First-principles data

[r²SCAN+rVV10] Pd5Te6 (C2/m): magnetic moment = 0.00 μB/formula unit
[PBE] EuRe2Ru2B4 (P-4): magnetic moment per formula unit = 0.00 μB